Task: estimate the r2SCAN+U result for CuMg<sub>30</sub>MnO<sub>32</sub> (P4/mmm, no. 123).
Answer: magnetic moment per atom 0.06 μ_B/atom

Task: estimate the DFT (r2SCAN) result for CuOSbSe<sub>2</sub>Sr (P2<sub>1</sub>/m, no. 11).
Answer: electron mass parallel to the b-axis 0.16 m₀, electron effective mass along [100] 1.6 m₀ and m<sub>e</sub>* (⊥ ab) 11 m₀

Q: What does PET-MAD-S 1.6+D3(BJ) (machine-learned potential) give for Ga<sub>4</sub>SSe<sub>2</sub>Te (Pm, no. 6)?
A: The enthalpy of formation is -0.64 eV/atom.

Task: estimate the r2SCAN+rVV10 result for C<sub>10</sub>H<sub>18</sub>O<sub>10</sub>Sr (P-1, no. 2).
Answer: in-plane conduction-band effective mass 11 m₀, electron density-of-states effective mass 10 m₀, N<sub>c</sub> at 300 K 7.9e+20 per cm³, energy offset of the second conduction band from the first 0.00 eV, effective mass of holes 8.1 m₀ and m<sub>h</sub>* (∥ layers) 5.4 m₀

Task: estimate the r2SCAN+rVV10 result for C<sub>2</sub>H<sub>4</sub>O<sub>6</sub>P<sub>2</sub>Sn<sub>2</sub> (P2<sub>1</sub>/c, no. 14).
Answer: bulk modulus B 24 GPa

Q: What does DFT (r2SCAN) give for Cu<sub>2</sub>Ti<sub>2</sub>Zn<sub>2</sub>Zr (C2/m, no. 12)?
A: The EFG V<sub>zz</sub> (Zr) is -3.03 ×10²¹ V/m², the Zr quadrupolar asymmetry parameter η<sub>Q</sub> is 0.27, the abs(C<sub>Q</sub>) for Zr is 12.9 MHz, the max. NQR freq. (Zr) is 3.81 MHz, the EFG V<sub>zz</sub> (Ti) is -0.58 ×10²¹ V/m² and the Ti quadrupolar asymmetry parameter η<sub>Q</sub> is 0.99.

Q: What does DFT (r2SCAN) give for Ag<sub>4</sub>EuIn<sub>8</sub> (I4/mmm, no. 139)?
A: The single-crystal elastic constant C11 is 84.8 GPa, the single-crystal elastic constant C12 is 55.0 GPa, the single-crystal elastic constant C13 is 43.9 GPa, the single-crystal elastic constant C33 is 87.4 GPa, the single-crystal elastic constant C44 is 18.2 GPa and the single-crystal elastic constant C66 is 20.2 GPa.

Task: estimate the DFT (r2SCAN) result for C<sub>4</sub>InV<sub>8</sub> (C2/m, no. 12).
Answer: r2SCAN plasma frequency 2.26 eV, 300 K resistivity of 8-nm-wide square nanowires calculated with the r²SCAN functional 72.5 μΩ·cm, electrical resistivity due to phonon scattering at 77 K, calculated with Ziman's formula and the r2SCAN functional 8.62 μΩ·cm, Drude relaxation time at 300 K (r2SCAN) 10.0 fs, temperature coefficient of the phonon-limited resistivity at 300 K 0.416 % per K and ρ<sub>max</sub>/ρ<sub>min</sub> over crystal directions in r2SCAN 2.25

Task: estimate the hybrid DFT (HSE06) result for YCuPbS3 (P21/m).
Answer: average volume per atom 21.7 Å³/atom

Q: What does PET-MAD-S 1.6 (machine-learned potential) give for CuMoTi (P4/nmm, no. 129)?
A: The lowest q = 0 optical phonon frequency ν<sub>opt</sub> (minus sign if imaginary) is 103.6 cm-1.

Task: estimate the DFT (r2SCAN) result for Pt<sub>3</sub>Ta<sub>5</sub> (Cmmm, no. 65).
Answer: ⟨V<sub>Bader</sub>⟩(Ta) 14.7 Å^3 and ⟨V<sub>Bader</sub>⟩(Pt) 20.1 Å^3

Task: estimate the DFT (r2SCAN) result for GePRu<sub>2</sub>Y (I4mm, no. 107).
Answer: Ru–P nearest-neighbor distance 2.31 angstrom, Ru–Ge nearest-neighbor distance 2.44 angstrom and Y–Ru nearest-neighbor distance 3.12 angstrom

Q: What does HSE06 + spin-orbit coupling give for electrons in C<sub>7</sub>H<sub>5</sub>KOS (C2/c, no. 15)?
A: The Seebeck coefficient at 900 K and a carrier concentration of 1e+18 cm⁻³ is -710 uV/K, the Seebeck coefficient at 900 K and a carrier concentration of 1e+19 cm⁻³ is -512 uV/K, the Seebeck coefficient at 900 K and a carrier concentration of 1e+20 cm⁻³ is -315 uV/K and the Seebeck coefficient at 900 K and a carrier concentration of 1e+21 cm⁻³ is -133 uV/K.

Q: What does DFT (r2SCAN) give for rhombohedral LaNiO<sub>3</sub>?
A: The Ni–O nearest-neighbor distance is 1.94 angstrom and the La–O nearest-neighbor distance is 2.44 angstrom.

Q: What does DFT (r2SCAN) give for a (100)-oriented Bi<sub>2</sub>IrO<sub>6</sub> surface (Pc, no. 7) (terminated by a half-occupied layer of O, with O, Ir, O, O and Bi beneath)?
A: The WF is 6.62 eV.

Task: estimate the r2SCAN+U result for Rb2CeInBr6 (P21/c).
Answer: enthalpy of formation -1.86 eV/atom

Task: estimate the DFT (r2SCAN) result for B<sub>2</sub>C<sub>2</sub>Sm (P4/mbm, no. 127).
Answer: plasma frequency 5.2 eV, ⟨v_F²⟩^(1/2) 0.78 ×10⁶ m/s, total DOS at the Fermi level (both spins) 0.18 per eV per atom, λ<sub>ep</sub> 0.46, electron-phonon coupling parameter for transport 0.50 and phonon energy at 50% of the integrated transport EPC strength λ<sub>tr</sub> 36 meV

Task: estimate the HSE06+D3 result for t-Se (strained +1.5% in shear between [11-20] and [0001]).
Answer: average nearest-neighbor distance 2.349 angstrom, minimum distance from Se to its nearest neighbors 2.349 angstrom and longest Se bond length in the first coordination shell 2.351 angstrom

Q: What does r2SCAN+rVV10 give for BaBiSr (P4/nmm, no. 129)?
A: The ⟨V<sub>Bader</sub>⟩(Ba) is 35.1 Å^3, the ⟨V<sub>Bader</sub>⟩(Sr) is 24.6 Å^3 and the ⟨V<sub>Bader</sub>⟩(Bi) is 61.8 Å^3.

Task: estimate the hybrid DFT (HSE06) result for Cu4MgNb2Te8 (C2).
Answer: computed minimum direct band gap 1.42 eV

Task: estimate the r2SCAN+rVV10 result for amorphous Ge<sub>0.19</sub>Si<sub>0.28</sub>Se<sub>0.4</sub>S<sub>0.13</sub> (remark: a learned potential made the glass).
Answer: mean Born effective charge of germanium 1.25 e, mean Born effective charge of sulfur -1.61 e, mean Born effective charge of selenium -1.40 e and mean Born effective charge of silicon 1.90 e

Task: estimate the DFT (r2SCAN) result for O<sub>6</sub>SYb<sub>2</sub> (C2/c, no. 15).
Answer: local magnetic moment on Yb 0.92 Bohr magnetons

Task: estimate the DFT (r2SCAN) result for Ag<sub>3</sub>Te<sub>4</sub>Zr (P-43m, no. 215).
Answer: mean free path above which phonons carry half of the heat at 300 K (Boltzmann transport, r²SCAN) 30.0 nm and r2SCAN BTE 4ph share of heat-carrying phonon scattering at T = 300 K 22.7 %

Q: What does r2SCAN+rVV10 give for BaBi4O6Br2 (I4/mmm)?
A: The volume-normalised absorption cross-section of a small spherical particle in water over 400–700 nm is 3.5 μm²/μm³ and the volume-normalised absorption cross-section of a small spherical particle in water over 700–1350 nm is 1.2 μm²/μm³.